crystal, space group, theory, imaginary dielectric function ε2 (interband only) at 3 eV, imaginary dielectric function ε2 (interband only) at 5 eV
Y8PtSe3S4, "R-3m, no. 166", r2SCAN, 3.0, 5.6